Calculated properties

compound  symmetry  theory  result
RhCu2Zn4  I4/mmm  PET-OMat-S (machine-learned potential)  unit-cell volume (14 atoms) 206.9 Å³; volume per atom 14.78 Å³
trigonal Cu$_2$InGaO$_4$  P-3m1, trigonal  LDA  unit-cell volume 95.46 Å³; number of formula units Z 1; volume per atom 11.93 Å³
triclinic Cs$_2$Pt$_3$Te$_2$O$_{12}$  P-1, triclinic  r2SCAN  unit-cell volume 357.0 Å³; number of atoms in the cell 19
D024 HfPd$_3$  P6$_3$/mmc, hexagonal  MACE-MPA-0 (a learned potential that was trained on PBE), at its own relaxed structure and not DFT's  unit-cell volume 258.9 Å³; number of formula units Z 4
trigonal PtCu$_2$Al$_6$  P-3m1, trigonal  PBEsol  unit-cell volume 146.2 Å³; number of formula units Z 1; volume per atom 16.24 Å³
cubic LuInF$_6$  Fm-3m, cubic  r2SCAN  unit-cell volume (32 atoms) 592.6 Å³; volume per atom 18.52 Å³
tetragonal ZrTaCN  P4/mmm, tetragonal  PET-OMAD-S (machine-learned potential)  unit-cell volume 45.45 Å³; number of atoms in the cell 4
full-Heusler TiNi$_2$In  -  PET-OMat-S (machine-learned potential)  unit-cell volume 229.0 Å³; number of atoms in the cell 16
tetragonal SrAu$_2$O$_2$  I4$_1$/amd, tetragonal  r2SCAN  unit-cell volume 350.5 Å³; number of atoms in the cell 20; volume per atom 17.52 Å³
rhombohedral CaNiF$_6$  R-3, rhombohedral  r2SCAN+U  unit-cell volume (hexagonal axes) 306.7 Å³; number of formula units Z 3
NaNi2In3O7  R-3m  r2SCAN+U  unit-cell volume (hexagonal axes) 552.2 Å³; number of atoms in the cell 39; volume per atom 14.16 Å³
Os2MgZn4Ga  R-3m  PBE  unit-cell volume (hexagonal axes) 352.6 Å³; number of formula units Z 3
AgZn2(AsO4)2  P-1  r2SCAN  unit-cell volume (Z = 1) 164.5 Å³
hexagonal Zr$_3$Ir$_2$RhAl$_3$  P-62m, hexagonal  MACE-MPA-0 (machine-learned potential)  unit-cell volume 156.5 Å³; number of atoms in the cell 9; volume per atom 17.39 Å³
orthorhombic Ca$_3$PbH$_2$  Cmcm, orthorhombic  PBE  unit-cell volume 542.6 Å³; number of atoms in the cell 24; volume per atom 22.61 Å³
TiNb3CrN5  Imm2  r2SCAN  unit-cell volume 204.0 Å³; number of formula units Z 2
orthorhombic La$_2$PbO$_5$  Pbam, orthorhombic  HSE06  unit-cell volume (16 atoms) 224.6 Å³
trigonal CdMgSe$_2$  P3m1, trigonal  PBE  unit-cell volume 113.6 Å³; number of formula units Z 1; volume per atom 28.39 Å³
tetragonal Hf$_2$Ge  I4/mcm, tetragonal  r2SCAN+SOC  unit-cell volume (12 atoms) 229.9 Å³
orthorhombic Pb$_2$PTaO$_6$  Amm2, orthorhombic  PBEsol  unit-cell volume 275.4 Å³; number of formula units Z 2
orthorhombic VAu$_5$  Cmmm, orthorhombic  r2SCAN  unit-cell volume 206.6 Å³; number of atoms in the cell 12; volume per atom 17.22 Å³
cubic TiNi$_5$  F-43m, cubic  r2SCAN+rVV10  unit-cell volume (24 atoms) 271.2 Å³
Cs2PdS2  Immm  r2SCAN+rVV10  unit-cell volume (Z = 2) 285.3 Å³; volume per atom 28.53 Å³
tetragonal Cu$_2$CoI$_4$  I-42m, tetragonal  HISS  unit-cell volume 448.2 Å³; number of formula units Z 2
GaRhF6  R-3  r2SCAN0  unit-cell volume (hexagonal axes, Z = 3) 276.9 Å³; volume per atom 11.54 Å³
tetragonal ZnSnSb$_2$  I-42d, tetragonal  PBEsol+D3  unit-cell volume 496.4 Å³; number of atoms in the cell 16
parakeldyshite (Na$_2$ZrSi$_2$O$_7$)  -  r2SCAN  unit-cell volume (24 atoms) 298.3 Å³; volume per atom 12.43 Å³
rhombohedral CdZrN$_2$  R-3m, rhombohedral  PW91  unit-cell volume (hexagonal axes) 155.9 Å³; number of formula units Z 3; volume per atom 12.99 Å³
InSb  -  r2SCAN  unit-cell volume (Z = 4) 282.1 Å³
tetragonal Ir$_2$ZnGe  P4/mmm, tetragonal  SevenNet-0 (machine-learned potential)  unit-cell volume 58.24 Å³; number of formula units Z 1
orthorhombic VNbO$_4$  Cmmm, orthorhombic  PBEsol  unit-cell volume 129.2 Å³; number of atoms in the cell 12; volume per atom 10.77 Å³
orthorhombic CaPd$_3$Au$_2$  Cmmm, orthorhombic  r2SCAN+SOC  unit-cell volume (12 atoms) 226.5 Å³